## KPbPtBr6 [P1, no. 1]
r2SCAN+rVV10 results
distance to the next valence band of its spin: 0.69 eV

## MnCoRuAl [F-43m, no. 216]
r2SCAN meta-GGA results
plasma frequency: 3.19 eV
rms Fermi velocity: 3.56 ×10⁵ m/s
resistivity times mean free path: 18.5 ×10⁻¹⁶ Ω m²

## crystalline RuTa on amorphous HfO2 with 2 O/nm² between them
r2SCAN with HSE06 band edges results
remark: a learned potential made the glass; doubtful
hole barrier: 3.779 eV

## VO2(B) [C2/m]
r2SCAN+U results
width of hyperbolic range: 0.35 eV
mean interband ε2 from 800 to 2500 nm: 5.0

## C5H6N2NiO6 [P-1, no. 2]
r2SCAN+U+rVV10 results
energy above hull: 140 meV/atom
density: 2.24 g/cm³

## RhPTe [Pbca, no. 61], at a temperature of 600 K
r2SCAN meta-GGA results
median free path (heat carriers): 52 nm
median speed (heat carriers): 2.8 km/s
median lifetime (heat carriers): 18 ps

## Cs4TeO5 [I4]
r2SCAN meta-GGA results
electron mass (in the ab plane): 0.55 m_e
electron mass (along c): 0.57 m_e

## Cs2AcPuO6 [Fm-3m, no. 225]
HSE06 hybrid DFT results
calculated band gap: 3.03 eV